Computed values

| compound | space group | case | method | remark | result | measured |
|---|---|---|---|---|---|---|
| Mo1 Zn3 Zr4 | P4/mmm | - | r2SCAN | - | average net Bader charge per Zr atom 1.11 e; average net Bader charge per Mo atom -1.25 e; average net Bader charge per Zn atom -1.06 e | - |
| pyrochlore Lu2Sn2O7 | - | lutetium self-interstitial (Lu_i), under the most favorable growth conditions for the defect | r²SCAN with HSE06 band edges | further charges may be stable | ΔEf(q = +3) with the Fermi energy at the VBM -2.93 eV | - |
| MgSi0.875Ge0.125P2 | I-42d | random solid solution | HSE06 | - | computed band gap including spin-orbit coupling 2.00 eV; computed bowing parameter b of the energy gap 0.08 eV | - |
| Au1 Ga1 Mg1 | P-62m | neutral gallium-site vacancy (V_Ga), at the Ga-rich extreme | r2SCAN | - | formation energy without structural relaxation 1.12 eV | - |
| Cu2 Mg1 S1 Si1 Te3 | Cm | tellurium-site vacancy (V_Te), 2a (0.63, 0, 0.2), allowed μi giving the lowest defect ΔHf | r²SCAN+rVV10 with HSE06 band edges | further charges may be stable | defect formation energy E^f for a mid-gap Fermi level 2.44 eV | - |
| Cu3 Ni2 Pt1 | P3m1 | - | r2SCAN | doubtful | lowest zone-center optical phonon frequency (negative if imaginary) 52.06 1/cm | - |
| CaYbInSe4 | Pnma | - | r²SCAN+rVV10 | - | magnitude of the In quadrupole coupling constant 79.2 MHz; highest nuclear quadrupole resonance frequency of indium 12.7 MHz | - |
| Cu1 S1 Sr1 Te2 Y1 | Cmcm | valence-band holes | HSE06 + SOC | - | 300 K Seebeck coefficient when doped to 1e+18 carriers per cubic centimeter 402 μV K⁻¹; 300 K Seebeck coefficient when doped to 1e+19 carriers per cubic centimeter 223 μV K⁻¹; 300 K Seebeck coefficient when doped to 1e+20 carriers per cubic centimeter 116 μV K⁻¹; 300 K Seebeck coefficient when doped to 1e+21 carriers per cubic centimeter 22 μV K⁻¹ | - |
| Fe3 Na1 O5 | Pnnm | - | r²SCAN+U | - | electron DOS effective mass 14 m_e; effective density of states in the conduction band at 300 K 1.3e+21 cm⁻³; CB1–CB2 separation within the CBM spin channel 0.00 eV; hole effective mass 1.3 m_e; mh* (DOS) 2.2 m_e; effective density of states in the valence band at 300 K 8.1e+19 cm⁻³ | - |
| BaPdHgIn | R3m | - | r2SCAN | - | mean density of states in a window of roughly ±0.2 eV centred on EF 0.547 states/eV per atom; mean magnitude of the group velocity on the Fermi surface 4.999 10⁵ m/s | - |
| In0.4375Al0.5625As0.375P0.625/GaAs on GaAs(110) | - | - | HSE06 + SOC | - | valence-band edge of In0.4375Al0.5625As0.375P0.625 above that of GaAs -0.489 eV; computed band gap of In0.4375Al0.5625As0.375P0.625 1.871 eV; computed band gap of GaAs 1.304 eV | - |
| ordered Hf0.5Ti0.5V3 | P2_1/m | superlattice, 2/2 stacking | HISS | - | V/N 14.8 Å3/atom | - |
| Ge2 Mn6 Sc1 Sn4 | Amm2 | - | r2SCAN | - | Fermi-level DOS projected onto Sc 3d orbitals (per eV per Sc atom) 0.97; Fermi-level DOS projected onto Mn 3d orbitals (per eV per Mn atom) 0.47; Fermi-level DOS projected onto Sn 5s orbitals (per eV per Sn atom) 0.032; Fermi-level DOS projected onto Sn 5p orbitals (per eV per Sn atom) 0.19; Fermi-level DOS projected onto Ge 4s orbitals (per eV per Ge atom) 0.029; Fermi-level DOS projected onto Ge 4p orbitals (per eV per Ge atom) 0.18 | - |
| Ga1 Sb1 Sr4 | Pnma | (011) face | r²SCAN+rVV10 | - | WF 2.50 eV | - |
| Pd6S | P-31c | - | r2SCAN | metallic, and in good metals electrons carry most of the heat | ratio of bulk to shear moduli (K/G) 4.85; speed of sound (longitudinal) 4.35 km s⁻¹; S-wave velocity VS 1.75 km s⁻¹; average speed of sound 1.98 km s⁻¹; Debye temp. 237 K; minimal lattice thermal conductivity (k_min) 0.71 W/mK | - |
| K1 O2 Sc1 | R-3m | potassium-site vacancy (V_K), under the most favorable growth conditions for the defect | r²SCAN with HSE06 band edges | further charges may be stable | defect formation energy E^f for a mid-gap Fermi level -0.70 eV | - |
| 18H-SiC | - | - | r2SCAN | - | effective mass of electrons 0.53 m_e | SiC (α, P63mc): electron mass 0.6 m_e (averaged effective mass) |
| Fe1 Ir1 Ni4 | Cmmm | - | r2SCAN | - | ΔEf -0.07 eV/atom | - |
| In1 Ir2 Sc3 | P4/mmm | - | r2SCAN | - | bulk modulus B0 113 GPa | - |
| Ag6PdF12 | R-3 | - | r2SCAN | - | C15 -2.3 GPa | - |
| Mo2 O7 Sr1 | P-1 | - | r2SCAN | - | computed band-gap energy 2.75 eV | - |
| Co1 Pt2 | I4/mmm | (100) face, 4.0 Å thick layer | PBEsol+DMFT | - | largest long-lived d-shell local moment in the paramagnetic state 1.928 Bohr magnetons; maximum instantaneous local moment of a d shell 2.105 Bohr magnetons | - |
| Pt1 Rh4 | R-3m | cell parameters taken from Rh4Ni | r2SCAN | - | mean density of states in a window of roughly ±0.2 eV centred on EF 1.167 states/eV per atom | - |
| C10H8Br2CuI2N2 | C2/c | - | r²SCAN+rVV10 | - | N 2p electron count per atom (filled states) 3.6; occupied N 2p band centre relative to the VBM -6.00 eV; H 1s electron count per atom (filled states) 0.7; occupied H 1s band centre relative to the VBM -6.60 eV; Cu 3d electron count per atom (filled states) 9.4; occupied Cu 3d band centre relative to the VBM -2.61 eV | - |
| kesterite Cu2ZnSnSe4 | - | aluminum incorporated on the zinc sublattice (Al_Zn) | HSE06 | - | (1+/0) charge transition level above the VBM 0.99 eV; (1+/0) charge transition level below the CBM 0.00 eV | - |
| MnNi2 | Cm | - | optPBE-vdW | - | ΔEf -0.09 eV/atom | - |
| Al16 Ca6 Ir7 | Fm-3m | - | r2SCAN | - | C11 217 GPa; C12 78.1 GPa; C44 82.1 GPa | - |
| Be1 Cd2 Te4 Zn1 | R3m | - | PBEsol | without LO-TO splitting | highest-frequency Γ mode without LO–TO splitting 465 1/cm | - |
| C4 Ni13 Tb4 | Cmmm | - | r2SCAN | - | Fermi-level DOS projected onto Tb 5d orbitals (per eV per Tb atom) 0.25; Fermi-level DOS projected onto Ni 3d orbitals (per eV per Ni atom) 0.52; Fermi-level DOS projected onto C 2p orbitals (per eV per C atom) 0.24 | - |
| Cu6 Pd1 | R-3m | (10-17) face | BEEF-vdW, on RPBE's structures | - | BEEF-vdW hydrogen adsorption energy E_ads -0.09 eV; E_ads of CO (BEEF-vdW) -0.97 eV; BEEF-vdW adsorption energy of H relative to that of CO 0.88 eV | - |
| Th(C2O4)2·2H2O | C2/c | - | r²SCAN+rVV10 | - | E_hull 68 meV/atom; cohesive energy per atom 5.58 eV/atom; crystal density 3.57 g cm⁻³; formation energy with SOC -1.635 eV/atom | - |
| Nb1 Ni3 Si2 | C2/m | - | r2SCAN | - | ε2 at 3 eV excluding the intraband (Drude) term 15; ε2 at 5 eV excluding the intraband (Drude) term 10 | - |